Simulation summary

Within r2SCAN, harmonic, Ruddlesden-Popper Ba2ZrO4 in #139 is found to have a ratio of the frequencies just above and just below the lowest phonon gap in r2SCAN (1 for a gapless spectrum) of 1.06, a DFT-r2SCAN zero point energy of 46.8 meV atom⁻¹ and a r²SCAN-calculated S_vib at 298 K of 196.0 J/(mol K).
MoO3 (molybdenum oxide) in #176 was studied in r2SCAN, harmonic, where its ratio of the frequencies just above and just below the lowest phonon gap in r2SCAN (1 for a gapless spectrum) equals 1.06, its DFT-r2SCAN zero point energy equals 76.3 meV atom⁻¹ and its r²SCAN-calculated S_vib at 298 K equals 79.6 J/(mol K). In the lab, MoO3 (Pnma) shows a standard entropy of 77.74 J/(mol K) (298.15 K).
Within r2SCAN+rVV10, harmonic, SnSbP in #55 is found to have a ratio of the frequencies just above and just below the lowest phonon gap in r2SCAN (1 for a gapless spectrum) of 1.05, a DFT-r2SCAN zero point energy of 30.8 meV atom⁻¹ and a r²SCAN-calculated S_vib at 298 K of 110.4 J/(mol K).
Co5Pt intermetallic in #65 was studied in r2SCAN, harmonic, where its ratio of the frequencies just above and just below the lowest phonon gap in r2SCAN (1 for a gapless spectrum) equals 1, its DFT-r2SCAN zero point energy equals 34.4 meV atom⁻¹ and its r²SCAN-calculated S_vib at 298 K equals 179.4 J/(mol K).
SrPdC4 (strontium palladium carbide) in #191 was studied in r2SCAN, harmonic, where its ratio of the frequencies just above and just below the lowest phonon gap in r2SCAN (1 for a gapless spectrum) equals 1, its DFT-r2SCAN zero point energy equals 117.3 meV atom⁻¹ and its r²SCAN-calculated S_vib at 298 K equals 127.2 J/(mol K).
Within r2SCAN+rVV10, harmonic, BiTeSe4 in P2/m is found to have a ratio of the frequencies just above and just below the lowest phonon gap in r2SCAN (1 for a gapless spectrum) of 1, a DFT-r2SCAN zero point energy of 19.5 meV atom⁻¹ and a r²SCAN-calculated S_vib at 298 K of 270.0 J/(mol K).
Within r2SCAN, harmonic, Hf2Ti3Si4 (hafnium titanium silicide) in #14 is found to have a ratio of the frequencies just above and just below the lowest phonon gap in r2SCAN (1 for a gapless spectrum) of 1.11, a DFT-r2SCAN zero point energy of 48.7 meV atom⁻¹ and a r²SCAN-calculated S_vib at 298 K of 212.4 J/(mol K).
KZr2Se4 (potassium zirconium selenide) in #63 was studied in r2SCAN+rVV10, harmonic, where its ratio of the frequencies just above and just below the lowest phonon gap in r2SCAN (1 for a gapless spectrum) equals 1, its DFT-r2SCAN zero point energy equals 26.0 meV atom⁻¹ and its r²SCAN-calculated S_vib at 298 K equals 264.6 J/(mol K).